Calculated properties

r2SCAN meta-GGA predicts that tetragonal Sc4AuZn3 [P4/mmm] has a Vzz at the Sc nucleus of -0.93 ×10²¹ V/m², an electric field gradient asymmetry η at the scandium nucleus of 0.80, a size of the Sc NMR quadrupolar coupling CQ of 4.94 MHz and a highest Sc NQR frequency of 0.987 MHz.

r2SCAN meta-GGA gives monoclinic Zr2Mo4In3C3 [C2/c] a Vzz at the Zr nucleus of 1.83 ×10²¹ V/m², an electric field gradient asymmetry η at the zirconium nucleus of 0.83, a size of the Zr NMR quadrupolar coupling CQ of 7.78 MHz and a highest Zr NQR frequency of 2.12 MHz.

r²SCAN+rVV10 predicts that triclinic C14H8Mn2MoN12 [P-1] has a Vzz at the Mo nucleus of 11.5 ×10²¹ V/m², an electric field gradient asymmetry η at the molybdenum nucleus of 0.69, a size of the Mo NMR quadrupolar coupling CQ of 6.11 MHz and a highest Mo NQR frequency of 1.70 MHz.

r²SCAN+rVV10 gives 1T-Ta2CS2 [P-3m1] a Vzz at the S nucleus of -1.71 ×10²¹ V/m², an electric field gradient asymmetry η at the sulfur nucleus of 0.00, a size of the S NMR quadrupolar coupling CQ of 2.86 MHz and a highest S NQR frequency of 1.43 MHz.